Computed values

DFT (PBEsol) predicts that Ag2MnCr2S6 [C2/m] has a unit cell volume (Z = 2) of 433.2 Å³.
HSE06 hybrid DFT gives strontianite (SrCO3) [Pnma] a unit cell volume of 262.2 Å³ and a number of formula units Z of 4.
r2SCAN meta-GGA gives Li3Mn5Ni5Ge5 [C2] a conventional cell volume (36 atoms) of 468.0 Å³.
DFT-LDA predicts that Sc2Al [P63/mmc] has a cell volume V (6 atoms) of 119.5 Å³ and a volume per atom of 19.92 Å³.
r2SCAN+rVV10 predicts that SnWTe4 [P3m1] has a unit-cell volume (6 atoms) of 177.4 Å³.
rev-vdW-DF2 gives Ta [Im-3m] a unit cell volume (2 atoms) of 35.84 Å³ and a volume per atom of 17.92 Å³.
r2SCAN meta-GGA gives Mn3CoB4 [Pm] a volume of the unit cell of 65.36 Å³ and a number of atoms in the cell of 8.
SevenNet-0 (machine-learned potential) gives Cd6Rh2Pt [P-3m1] a volume of the unit cell of 167.3 Å³ and a number of atoms in the cell of 9.
r2SCAN meta-GGA predicts that Rh3Ga2S2 [R-3m] has a unit cell volume (hexagonal axes) of 334.8 Å³ and a number of formula units Z of 3.
r2SCAN meta-GGA predicts that Nb2SnB [P63/mmc] has a conventional cell volume of 131.4 Å³ and a number of atoms in the cell of 8.
r2SCAN meta-GGA predicts that CuGePSe [Pca21] has a cell volume (16 atoms) of 324.5 Å³ and a volume per atom of 20.28 Å³.
DFT (PBE) gives FeCoPt2 [P4/mmm] a volume of the unit cell (4 atoms) of 55.12 Å³.